Computed values

- I1 Ni1 O6 Tl1 [P312, trigonal]: DFT-r2SCAN field gradient Vzz (O) 14.3 ×10²¹ V/m², field gradient's asymmetry (O) 0.76, quadrupole coupling size (O) 8.85 MHz, highest NQR line (O) 2.44 MHz
- Ca2 Rh2 Si1 [C2/c, monoclinic]: DFT-r2SCAN field gradient Vzz (Si) -3.80 ×10²¹ V/m², field gradient's asymmetry (Si) 0.82
- Ga3 Hf3 Ir1 Rh2 [P-62m, hexagonal]: DFT-r2SCAN field gradient Vzz (Rh) 16.5 ×10²¹ V/m², field gradient's asymmetry (Rh) 0.00
- Au1 Cr1 Ge1 S3 [Cmcm, orthorhombic]: DFT-r2SCAN field gradient Vzz (Cr) 5.07 ×10²¹ V/m², field gradient's asymmetry (Cr) 0.24, quadrupole coupling size (Cr) 18.4 MHz, highest NQR line (Cr) 9.28 MHz, field gradient Vzz (Ge) -7.76 ×10²¹ V/m², field gradient's asymmetry (Ge) 0.95
- Cr1 Fe2 O5 [C2/c, monoclinic]: r²SCAN+U field gradient Vzz (Fe) -3.32 ×10²¹ V/m², field gradient's asymmetry (Fe) 0.98, field gradient Vzz (Cr) -7.77 ×10²¹ V/m², field gradient's asymmetry (Cr) 0.88, quadrupole coupling size (Cr) 28.2 MHz, highest NQR line (Cr) 15.8 MHz
- Fe3 O16 P4 Sb1 [Pm, monoclinic]: r²SCAN+U field gradient Vzz (Sb) 4.91 ×10²¹ V/m², field gradient's asymmetry (Sb) 0.19, quadrupole coupling size (Sb) 64.4 MHz, highest NQR line (Sb) 19.2 MHz
- Au2 Ba4 Sr1 [Ima2, orthorhombic]: DFT-r2SCAN field gradient Vzz (Sr) 2.78 ×10²¹ V/m², field gradient's asymmetry (Sr) 0.78, quadrupole coupling size (Sr) 20.5 MHz, highest NQR line (Sr) 3.25 MHz
- Ag3 In1 Zr1 [Cmcm, orthorhombic]: DFT-r2SCAN field gradient Vzz (Zr) 3.00 ×10²¹ V/m², field gradient's asymmetry (Zr) 0.11, quadrupole coupling size (Zr) 12.7 MHz, highest NQR line (Zr) 3.82 MHz, field gradient Vzz (In) 11.6 ×10²¹ V/m², field gradient's asymmetry (In) 0.14
- Na2PtBr6 [R-3]: r²SCAN+rVV10 field gradient Vzz (Na) 0.37 ×10²¹ V/m², field gradient's asymmetry (Na) 0.00, quadrupole coupling size (Na) 0.925 MHz, highest NQR line (Na) 0.463 MHz, field gradient Vzz (Br) 54.9 ×10²¹ V/m², field gradient's asymmetry (Br) 0.06
- As2 N3 Sr8 [C2/m, monoclinic]: r²SCAN+rVV10 field gradient Vzz (As) -6.70 ×10²¹ V/m², field gradient's asymmetry (As) 0.18, quadrupole coupling size (As) 50.4 MHz, highest NQR line (As) 25.3 MHz
- Au1 C1 Ti3 [Pm-3m, cubic]: DFT-r2SCAN field gradient Vzz (Ti) -11.9 ×10²¹ V/m², field gradient's asymmetry (Ti) 0.00, quadrupole coupling size (Ti) 71.2 MHz, highest NQR line (Ti) 15.3 MHz, field gradient Vzz (Au) 0.00 ×10²¹ V/m², field gradient Vzz (C) 0.00 ×10²¹ V/m²
- Mo7 V1 [R-3m, rhombohedral]: DFT-r2SCAN field gradient Vzz (V) 0.09 ×10²¹ V/m², field gradient's asymmetry (V) 0.00, quadrupole coupling size (V) 0.118 MHz, highest NQR line (V) 0.025 MHz
- Ba1 O8 P2 Sn1 [P-3, trigonal]: DFT-r2SCAN field gradient Vzz (P) -2.75 ×10²¹ V/m², field gradient's asymmetry (P) 0.00
- MgRhZn4 [F-43m]: DFT-r2SCAN field gradient Vzz (Mg) 0.00 ×10²¹ V/m², field gradient Vzz (Rh) 0.00 ×10²¹ V/m², field gradient Vzz (Zn) -2.04 ×10²¹ V/m², field gradient's asymmetry (Zn) 0.00, quadrupole coupling size (Zn) 6.02 MHz, highest NQR line (Zn) 1.81 MHz
- RbSb2Se4 [P-1]: r²SCAN+rVV10 field gradient Vzz (Rb) -2.27 ×10²¹ V/m², field gradient's asymmetry (Rb) 0.25, quadrupole coupling size (Rb) 7.32 MHz, highest NQR line (Rb) 3.70 MHz
- Am1 Cu2 [P6/mmm, hexagonal]: DFT-r2SCAN field gradient Vzz (Cu) 4.35 ×10²¹ V/m², field gradient's asymmetry (Cu) 0.07, quadrupole coupling size (Cu) 23.2 MHz, highest NQR line (Cu) 11.6 MHz
- VB3 [R-3m]: DFT-r2SCAN field gradient Vzz (V) -2.05 ×10²¹ V/m², field gradient's asymmetry (V) 0.00, quadrupole coupling size (V) 2.57 MHz, highest NQR line (V) 0.551 MHz
- WRuAl [Cmcm]: DFT-r2SCAN field gradient Vzz (W) 11.4 ×10²¹ V/m², field gradient's asymmetry (W) 0.47, field gradient Vzz (Ru) 3.86 ×10²¹ V/m², field gradient's asymmetry (Ru) 0.55, quadrupole coupling size (Ru) 43.0 MHz, highest NQR line (Ru) 12.2 MHz
- O11 Ta2 W2 [R-3m, rhombohedral]: r²SCAN+rVV10 field gradient Vzz (Ta) 4.00 ×10²¹ V/m², field gradient's asymmetry (Ta) 0.00, quadrupole coupling size (Ta) 307 MHz, highest NQR line (Ta) 65.7 MHz, field gradient Vzz (W) -4.57 ×10²¹ V/m², field gradient's asymmetry (W) 0.00
- Cu3 Pt1 Rh1 [C2/m, monoclinic]: DFT-r2SCAN field gradient Vzz (Rh) -4.90 ×10²¹ V/m², field gradient's asymmetry (Rh) 0.79
- Ag4 Al1 Mg5 [P4/mmm, tetragonal]: DFT-r2SCAN field gradient Vzz (Al) -0.41 ×10²¹ V/m², field gradient's asymmetry (Al) 0.00, quadrupole coupling size (Al) 1.44 MHz, highest NQR line (Al) 0.431 MHz
- Fe2 H9 Rb3 [P6_3/mmc, hexagonal]: DFT-r2SCAN field gradient Vzz (Fe) 5.04 ×10²¹ V/m², field gradient's asymmetry (Fe) 0.84
- Br4 Cs1 Cu1 Sr1 [P2_1/m, monoclinic]: r²SCAN+rVV10 field gradient Vzz (Cs) -4.71 ×10²¹ V/m², field gradient's asymmetry (Cs) 0.45, quadrupole coupling size (Cs) 0.391 MHz, highest NQR line (Cs) 0.082 MHz, field gradient Vzz (Sr) -4.25 ×10²¹ V/m², field gradient's asymmetry (Sr) 0.84
- F7 K2 Rb1 Zr1 [Cm, monoclinic]: DFT-r2SCAN field gradient Vzz (Rb) 7.71 ×10²¹ V/m², field gradient's asymmetry (Rb) 0.32, quadrupole coupling size (Rb) 24.9 MHz, highest NQR line (Rb) 12.6 MHz, field gradient Vzz (K) 2.37 ×10²¹ V/m², field gradient's asymmetry (K) 0.53